Computed values

At the PBEsol on HSE06 bands level, holes in hafnium zirconate [P-1, #2] shows a total density-of-states effective mass at 300 K of 3.6 m0, an effective density of states (300 K) of 17 ×10¹⁹ per cm³, a S (model, 1e18 cm⁻³, 300 K) of 610 μV/K, a modelled peak thermoelectric power factor at 300 K of 4.1 μW/(cm K²), a clamped-ion dielectric permittivity ε(∞) of 4.40 and a static dielectric constant of 19.7.
According to PBEsol on HSE06 bands + spin-orbit coupling, holes in chalcopyrite ZnSiP2 [I-42d] (remark: The power factor isn't converged with the carriers' mesh of wavevectors) has a total density-of-states effective mass at 300 K of 0.50 m0, an effective density of states (300 K) of 0.90 ×10¹⁹ per cm³, a S (model, 1e18 cm⁻³, 300 K) of 380 μV/K, a modelled peak thermoelectric power factor at 300 K of 22 μW/(cm K²), a clamped-ion dielectric permittivity ε(∞) of 9.40 and a static dielectric constant of 11.1.